r2SCAN+rVV10 predicts that iridium has a unit cell volume (4 atoms) of 56.89 Å³.